First-principles data

Within r²SCAN, SrPd2ZnAl in I-4m2 is found to have an enthalpy of formation of -0.65 eV atom⁻¹.

monoclinic BiSb3O6 in Pc was studied in GGA-PBEsol, where its enthalpy of formation equals -1.32 eV atom⁻¹.

Within PET-MAD-S 1.6 (machine-learned potential), monoclinic Cd6S3SeTe2 in Cm is found to have an enthalpy of formation of -0.70 eV atom⁻¹.

δ-dinickel silicide was studied in PET-OMATPES (a learned potential that was trained on r2SCAN), at its own relaxed structure and not DFT's, where its enthalpy of formation equals -0.52 eV atom⁻¹. Experimentally, it has a formation enthalpy of -33.6 kcal/mol (298 K).

monoclinic Cr3PdP4 in Pm was studied in r²SCAN, where its enthalpy of formation equals -0.47 eV atom⁻¹.

Within LAK, cubic praseodymium hexaboride in Pm-3m is found to have an enthalpy of formation of -0.52 eV atom⁻¹.

monoclinic YTl2BiSeS3 in Pm was studied in r²SCAN, where its enthalpy of formation equals -1.11 eV atom⁻¹.

Within r2SCAN+rVV10, monoclinic Y2CdCl8 in C2/m is found to have an enthalpy of formation of -2.34 eV atom⁻¹.

Within r²SCAN, orthorhombic RuAuAl2 in Cmmm is found to have an enthalpy of formation of -0.54 eV atom⁻¹.

Within MACE-MPA-0 (machine-learned potential), trigonal IrPt4Ag3 in P3m1 is found to have an enthalpy of formation of 0.10 eV atom⁻¹.

Within LDA, trigonal In4Ga2Sb3As3 in P3m1 is found to have an enthalpy of formation of -0.13 eV atom⁻¹.

Within r2SCAN+rVV10, tetragonal Ba2Ca2Bi2O in I4/mmm is found to have an enthalpy of formation of -1.81 eV atom⁻¹.